First-principles data

## Si₇C (space group Pm), at a pressure of 10 GPa
v2-sregTM results
D(E) averaged from about 0.2 eV below to about 0.2 eV above E_F: 0.088 states/eV per atom